Compound & Space group & Case & Functional & Remark & Result & expt. \\
\hline
La$_3$Pd$_4$Zn$_4$ & C2/m, monoclinic & - & r²SCAN & - & volume-normalised absorption cross-section of a small spherical particle in water over 400–700 nm 24 μm²/μm³; volume-normalised absorption cross-section of a small spherical particle in water over 700–1350 nm 4.9 μm²/μm³ & - \\
La$_4$Cu$_6$MnS$_{10}$ & P$\bar{1}$, triclinic & neutral lanthanum vacancy defect, under La-rich conditions, 2i site with fractional coordinates 0.22, 0.43, 0.67 & r²SCAN & - & defect formation energy without geometry optimisation 7.92 eV & - \\
InAu$_2$Sb & Amm2, orthorhombic & - & HSE & doubtful: it includes the strain energy of another functional's geometry & formation energy -0.10 eV per atom & - \\
film of Sn(100) on SiO$_2$(110) (rutile type) & - & - & r²SCAN+rVV10 & - & metal–substrate distance 2.27 Å & - \\
Na2ThPuN4 & P2/m & - & HSE & - & calculated band-gap energy 1.40 eV & - \\
M'-yttrium orthotantalate & - & oxygen-site chlorine, 4g (0.25, 0.08, 0.6) & HSE & - & (+/0) charge transition level above the VBM 4.72 eV; (+/0) charge transition level below the CBM 0.96 eV; (0/-) charge transition level above the VBM 5.00 eV; (0/-) charge transition level below the CBM 0.67 eV & - \\
Rb$_2$Cu$_2$CrS$_4$ & P4$_2$/mcm, tetragonal & - & r²SCAN & - & T$_C$ 9.4 K; mean-field ordering temperature 13 K; paramagnetic Curie–Weiss temperature 13 K; energy width of the spin-wave spectrum 6.0 meV; spin-wave stiffness coefficient 20 meV Å²; exchange stiffness parameter 0.08 pJ/m & - \\
pyrochlore-type lanthanum zirconium oxide & - & - & r²SCAN & - & static dielectric constant κ 30.2 & static permittivity = 25 (ceramic) \\
BaNiGe & Pnma, orthorhombic & - & r²SCAN & - & resistivity ρ$_a$ at T = 300 K 220 uOhm cm; b-axis resistivity at 300 K 78 uOhm cm; resistivity parallel to c at 300 K 160 uOhm cm & - \\
Na$_2$RaCoV$_2$O$_8$ & P$\bar{3}$, trigonal & - & r²SCAN+U & - & Co magnetic moment 2.62 μ_B; V magnetic moment 0.04 μ_B & - \\
calcium-ferrite-type CaCo$_2$O$_4$ & - & - & an optimally tuned hybrid (PBE-based) & - & offset of the lowest direct gap above the band gap, calculated with the optimally tuned hybrid 0.01 eV; tuned SR EXX fraction 5.1 %; ⟨r²⟩ − ⟨r⟩² of the Wannier function used for tuning 1.82 Å² & - \\
C$_{10}$H$_{22}$N$_4$S$_2$ & P2$_1$/c, monoclinic & - & r²SCAN+rVV10 & - & electric field gradient V$_{zz}$ at S 21.0 ×10²¹ V/m²; EFG asymmetry parameter η at the S site 0.03; absolute value of the nuclear quadrupole coupling constant of sulfur 35.3 MHz; highest S NQR frequency 17.6 MHz & - \\
Sr$_6$PdZn & P$\bar{3}$1c, trigonal & - & r²SCAN & - & atomisation energy per atom 2.24 eV per atom; mass density 3.17 g cm⁻³ & - \\
CsLa$_2$CuSe$_3$S & Cmcm, orthorhombic & - & r²SCAN+rVV10 & - & energy above the ground-state hull 11 meV/atom; atomisation energy per atom 4.93 eV per atom; mass density 5.30 g cm⁻³ & - \\
C$_{12}$H$_{10}$O$_4$ & P$\bar{1}$, triclinic & - & r²SCAN+rVV10 & - & hole mass 7° off the c-axis 1.9 m_e; hole effective mass at 9° from the a axis 7.5 m_e & - \\
rhombohedral Ba$_2$BiSbO$_6$ & - & bismuth vacancy defect & r²SCAN with HSE06 band edges & further charges may be stable & (-/3-) charge transition level above the VBM 0.57 eV; (-/3-) charge transition level below the CBM 2.29 eV & - \\
In$_4$HgSe$_3$ & Pmn2$_1$, orthorhombic & - & HSE & - & N(E) within ~0.4 eV of E$_F$ 0.043 states/eV per atom & - \\
cubic dicalcium stannide & - & - & r²SCAN & - & shear modulus μ 23.2 GPa; Young's modulus of elasticity 56.5 GPa; Poisson's ratio ν 0.22; mass density 3.08 g cm⁻³; bulk modulus 33.2 GPa; universal elastic anisotropy index 0.11 & Ca2Sn (Pnma): density = 3.47 g/cm³ (single crystal, 273 K) \\
monoclinic CaBiMnO5 & P21/c, monoclinic & - & r²SCAN+U & - & electric field gradient V$_{zz}$ at Ca -2.29 ×10²¹ V/m²; EFG asymmetry parameter η at the Ca site 0.66; absolute value of the nuclear quadrupole coupling constant of calcium 2.26 MHz; highest Ca NQR frequency 0.462 MHz; electric field gradient V$_{zz}$ at Bi -64.4 ×10²¹ V/m²; EFG asymmetry parameter η at the Bi site 0.42 & - \\
TiPd2Bi & P4/mmm & - & r²SCAN & - & Ti 3d PDOS per atom integrated over occupied states 2.7; occupied Ti 3d band centre relative to E$_F$ -2.49 eV; Pd 4d PDOS per atom integrated over occupied states 9.3; occupied Pd 4d band centre relative to E$_F$ -3.67 eV; Bi 6s PDOS per atom integrated over occupied states 1.9; occupied Bi 6s band centre relative to E$_F$ -11.00 eV & - \\
YNiRuB$_2$ & I$\bar{4}$m2, tetragonal & - & r²SCAN & - & lightness in the CIE L*a*b* color space 76; redness (a*) -2; CIELAB b* (+ yellow, − blue) 5; CIELAB chroma C* 5 & - \\
Tl$_2$AgFeF$_6$ & R$\bar{3}$, rhombohedral & - & HSE & - & calculated band-gap energy 3.60 eV & - \\
La5Ge2C2 & Pbam & (100) surface, ending in La over La and GeC & r²SCAN & - & surface energy per unit area 0.71 J m⁻² & - \\
Ta$_2$NiRh & Pmm2, orthorhombic & 1:1 superlattice & r²SCAN & - & formation energy -0.28 eV per atom & - \\